Simulation summary

Task: estimate the DFT-HSE06 result for CaAsP2 (space group P-1, No. 2).
Answer: V/N 21.5 Å^3/atom

Q: What does DFT-r2SCAN give for Cm2Cl5 (space group C2/c, No. 15)?
A: The mh* (2° from c) is 15 mₑ.

Task: estimate the r2SCAN with HSE06 band edges result for CoSn2 deposited on diamond (001) (remark: this method failed its lab check).
Answer: n-type SBH 4.48 eV and p-type SBH 0.82 eV

Q: What does r2SCAN+DMFT at 600 K with a fixed double counting give for ScZrMn3Ga (space group P6_3mc, No. 186) (double counting: fixed, bands: r2scan, kelvin: 600)?
A: The magnetic-ion contribution to the states at the poorer edge of the DMFT gap (0 if there is no gap or a wide band sets it) is 0.00 %.

Q: What does DFT-r2SCAN give for CuAu12Zn3 (space group P4/mmm)?
A: The V/N is 16.5 Å^3/atom.

Task: estimate the DFT-r2SCAN result for Pd3Zn7 (space group C2/m, No. 12).
Answer: ⟨V_Bader⟩(Pd) 17.4 Å3 and ⟨V_Bader⟩(Zn) 12.5 Å3

Q: What does r2SCAN+U and HSE06 give for Mg2FeSbO6 (space group R3, No. 146)?
A: The total (electronic + ionic) dielectric constant is 12.9.

Task: estimate the CHGNet 0.3.0+D3(BJ) (machine-learned potential) result for a 2D form of InGaSSe2 (parallel bilayer, Se-on-Se stacking).
Answer: interlayer binding energy Eb of the two sheets 0.248 J/m^2

Q: What does DFT-PBEsol give for ordered Cs1.5K0.5AuAs0.5P0.5 (space group Pm, No. 6) ((001) biaxial strain, ε = +1%)?
A: The V/N is 33.2 Å^3/atom.

Task: estimate the DFT-r2SCAN result for YCo2ZnGe2 (space group P-3m1, No. 164).
Answer: main component Vzz of the EFG tensor at Zn 5.57 ×10²¹ V/m², ηQ(Zn) 0.02, magnitude of the Zn quadrupole coupling constant 16.4 MHz, highest Zn NQR frequency 4.93 MHz, main component Vzz of the EFG tensor at Ge -1.16 ×10²¹ V/m² and ηQ(Ge) 0.25

Q: What does r2SCAN with HSE06 band edges give for a vacant barium site (Va_Ba) in BaSr2O3 (space group P-3m1, No. 164) (optimal growth conditions for forming the defect) (remark: further charges may be stable)?
A: The formation energy at the VBM for charge state 0 is 2.81 eV, the formation energy at the VBM for charge state -1 is 3.24 eV and the formation energy at the VBM for charge state -2 is 4.29 eV.

Task: estimate the r2SCAN+U result for SrMn(SeO3)2 (space group P2_1/c, No. 14).
Answer: mh* (4° from c) 32 mₑ

Q: What does rVV10 give for a 2D form of AuAsTe (space group Pca2_1, No. 29) (1L)?
A: The cleavage energy Ecl is 0.49 J/m^2.

Task: estimate the DFT-r2SCAN result for PtSi3As2 (space group P1) (remark: signs depend on the cell's orientation).
Answer: piezoelectric strain tensor component d21 1.1 pC/N, piezoelectric strain tensor component d22 -2.5 pC/N, piezoelectric strain tensor component d23 0.7 pC/N, piezoelectric strain tensor component d24 0.7 pC/N, piezoelectric strain tensor component d25 -0.4 pC/N and piezoelectric strain tensor component d26 1.0 pC/N

Task: estimate the HLE17 result for Cs2MoF5 (space group P4/mmm) (+0.75% biaxial strain in the (001) plane) (remark: not the ground state).
Answer: largest local spin magnetic moment μ_spin 2.664 μ_B

Task: estimate the DFT-r2SCAN result for ordered Sn0.5Si2.5Ge2C (space group P1, No. 1).
Answer: density of states N(E) averaged over approximately EF ± 0.4 eV 0.167 states/eV per atom

Task: estimate the r2SCAN shifted to the HSE06 gap result for Y5O4F7 (space group C2, No. 5).
Answer: photon energy hν at the 1 per micron onset of direct absorption 7.42 eV, theoretical offset of the absorption onset above the band gap 0.42 eV, photon energy hν at the 10 per micron onset of direct absorption 7.67 eV, direct optical absorption coefficient α at λ = 589 nm 0.00 per μm and maximum theoretical PV efficiency for a 0.5-micrometer-thick absorber (direct absorption only) 0.0 %

Q: What does DFT-r2SCAN give for Co5Pt6Cu (space group Cmmm, No. 65)?
A: The formation enthalpy is -0.14 eV per atom.

Task: estimate the DFT-HSE06 result for Ba2AgTeO6 (space group I4/m, No. 87).
Answer: theoretical minimum vertical gap between the valence and conduction bands 1.61 eV and theoretical E_gap with SO coupling 1.51 eV

Q: What does DFT-PBEsol give for Cu2HgO4 (space group I4_1/amd, No. 141)?
A: The lowest optical phonon frequency at Γ (imaginary shown as negative) is 16.20 cm^-1.

Task: estimate the r2SCAN+rVV10 result for C10H4I2 (space group P21/c).
Answer: average partial charge on carbon by Bader partitioning -0.11 e and average partial charge on iodine by Bader partitioning 0.40 e

Task: estimate the DFT-PBEsol result for LuOF (space group R-3m, No. 166).
Answer: C33 214.5 GPa, C44 86.80 GPa, Poisson's ratio (Hill) 0.306, longitudinal wave velocity of the polycrystalline aggregate 5.094 km s⁻¹, transverse wave speed cT in a polycrystalline solid 2.692 km s⁻¹ and θD from elastic constants 388.4 K

Q: What does DFT-r2SCAN give for ThFe4Al8 (space group I4/mmm, No. 139)?
A: The ⟨V_Bader⟩(Th) is 22.0 Å3, the ⟨V_Bader⟩(Fe) is 18.6 Å3 and the ⟨V_Bader⟩(Al) is 12.4 Å3.

Task: estimate the DFT-r2SCAN result for Rb3Na2InF9 (space group P-3m1, No. 164).
Answer: V/N 16.4 Å^3/atom

Task: estimate the DFT-r2SCAN result for Np6PuN12 (space group R-3, No. 148).
Answer: μ_0M_s 0.63 T and degree of spin polarisation at the Fermi energy 100 %

Task: estimate the r2SCAN+rVV10 result for In6SnTe10 (space group C2, No. 5).
Answer: energy separation ΔE to the next valence band 0.14 eV

Q: What does HSE06 + SOC give for n-type conduction in BaTiGe2O7 (space group C2, No. 5) (remark: The electrons are so heavy that they may hop rather than move in bands, which the calculation assumes)?
A: The max. power factor/τ (T = 300 K) is 12 ×10¹⁰ W/(m K² s), the max. power factor/τ (T = 600 K) is 9.1 ×10¹⁰ W/(m K² s) and the max. power factor/τ (T = 900 K) is 7.0 ×10¹⁰ W/(m K² s).

Q: What does DFT-PBEsol give for VTaO4 (space group P2/c)?
A: The a is 4.609 Å, the lattice constant b is 5.595 Å, the c is 4.987 Å, the mass density is 7.644 g/cm³, the nearest-neighbor distance averaged over all atoms is 1.951 Å and the ∠(a, c) of the conventional cell is 91.13 deg.

Q: What does DFT-r2SCAN give for ScMn2CP (space group Cmcm)?
A: The 450 nm reflectance is 45 %, the 550 nm reflectance is 47 %, the 633 nm reflectance is 53 % and the 650 nm reflectance is 53 %.

Task: estimate the r2SCAN+rVV10 result for Ga2SnTe4 (space group Cccm).
Answer: Te 5s PDOS per atom integrated over occupied states 1.7, barycentre of the filled part of the Te 5s band referenced to the valence band edge Ev -10.62 eV, Te 5p PDOS per atom integrated over occupied states 4.3 and barycentre of the filled part of the Te 5p band referenced to the valence band edge Ev -2.20 eV

Task: estimate the r2SCAN shifted to the HSE06 gap result for NaIn(CO3)2 (space group R-3, No. 148).
Answer: refractive index extrapolated to infinite wavelength 1.66, clamped-ion dielectric permittivity ε(∞) 2.75, refractive index at 589 nm 1.68, long-wavelength refractive-index anisotropy 0.196, birefringence (λ = 589 nm) 0.207 and constringence 55

Task: estimate the optB86b-vdW result for chalcopyrite CuInS2.
Answer: a 5.535 Å and c 11.160 Å
Experimentally, it has a = 5.545, c = 11.08 Å (chalcopyrite, 300 K).